DFT results

- crystalline pyrazine (C₄H₄N₂), (111) facet: r2SCAN+rVV10 surface energy σ 0.15 J/m²
- B–Si–Ti–O glass (14.7 at.% B, 14.3 at.% Si, 6.8 at.% Ti and 64.2 at.% O): r2SCAN+rVV10 (remark: a learned potential made the glass) ε_∞ 2.57, ε_s 5.14
- Ag2Cr2O7 (P-1), electrons: HSE06+SOC S at carrier concentration 1e+18 cm⁻³ and T = 900 K -808 μV K⁻¹, S at carrier concentration 1e+19 cm⁻³ and T = 900 K -610 μV K⁻¹, S at carrier concentration 1e+20 cm⁻³ and T = 900 K -411 μV K⁻¹, S at carrier concentration 1e+21 cm⁻³ and T = 900 K -213 μV K⁻¹
- Ba₃WO₆ (Fm-3m): r2SCAN EFG V_zz (W) 0.00 ×10²¹ V/m², EFG V_zz (O) -1.83 ×10²¹ V/m², asymmetry parameter η of the O EFG tensor 0.00, O quadrupolar coupling constant C_Q (absolute value) 1.13 MHz, position of the highest-frequency peak in the oxygen NQR spectrum 0.339 MHz
- MnFeGa₂ (Pmmm), (001) facet: r2SCAN vacuum work function 4.02 eV
- TlAgIrF₆ (C2): r2SCAN shifted to the HSE06 gap 589 nm index of refraction with vibration direction nearly normal to (001) 1.64, real part of the refractive index at 589 nm with the electric field 9° off the a axis 2.15, refractive index n_b at 589 nm 2.34
- junction between β-Ga₁.₂₅Al₀.₇₅O₃ and β-Ga₂O₃, pseudomorphic on β-Ga₂O₃(010): a dielectric-dependent hybrid+SOC (remark: this method failed a lab check: barrier for holes) band offset VBM(β-Ga1.25Al0.75O3) − VBM(β-Ga2O3) 0.008 eV
- B₄P₃As (P3m1), +2.4% shear strain between [11-20] and [1-100]: GW (G₀W₀@r2SCAN) theoretical smallest valence-to-conduction band gap at the same k-point 3.127 eV